Calculated properties

crystal  symmetry  functional  result
Li3Mg2O6U  C2/m, No. 12  r²SCAN+U  size of the spin moment per uranium atom with spin-orbit interaction included 0.82 Bohr magnetons; net spin moment with SOC 0.95 μB per formula unit
FeIrSb2Ti2  R3m, No. 160  DFT (r2SCAN)  size of the spin moment per iron atom with spin-orbit interaction included 1.89 Bohr magnetons; net spin moment with SOC 0.94 μB per formula unit
K2S6Sc2U  C2/m, No. 12  r²SCAN+rVV10  size of the spin moment per uranium atom with spin-orbit interaction included 1.75 Bohr magnetons
Pt2RuV  P4/mmm, No. 123  DFT (r2SCAN)  size of the spin moment per vanadium atom with spin-orbit interaction included 1.11 Bohr magnetons; size of the spin moment per ruthenium atom with spin-orbit interaction included 0.57 Bohr magnetons; net spin moment with SOC 0.43 μB per formula unit
Br6CsLi2U  C2/c, No. 15  r²SCAN+U  size of the spin moment per uranium atom with spin-orbit interaction included 2.67 Bohr magnetons; net spin moment with SOC 2.90 μB per formula unit
BaMnO6Pt  P312, No. 149  DFT (r2SCAN)  size of the spin moment per manganese atom with spin-orbit interaction included 2.26 Bohr magnetons; size of the spin moment per platinum atom with spin-orbit interaction included 0.45 Bohr magnetons
HfFeRhGa  F-43m  DFT (r2SCAN)  size of the spin moment per iron atom with spin-orbit interaction included 1.07 Bohr magnetons
CeMn2SnO6  R3  r²SCAN+U  size of the spin moment per manganese atom with spin-orbit interaction included 4.14 Bohr magnetons
Ti2I3Cl3  Amm2  r²SCAN+U+rVV10  size of the spin moment per titanium atom with spin-orbit interaction included 0.79 Bohr magnetons
Cs2SnVCl6  Fm-3m  r²SCAN+U+rVV10  size of the spin moment per vanadium atom with spin-orbit interaction included 2.50 Bohr magnetons
K2Te3U  C2/m, No. 12  r²SCAN+rVV10  size of the spin moment per uranium atom with spin-orbit interaction included 2.10 Bohr magnetons
Ba2InO6Os  Fm-3m, No. 225  DFT (r2SCAN)  size of the spin moment per osmium atom with spin-orbit interaction included 1.31 Bohr magnetons
YbBr3  C2/m  r²SCAN+rVV10  size of the spin moment per ytterbium atom with spin-orbit interaction included 0.73 Bohr magnetons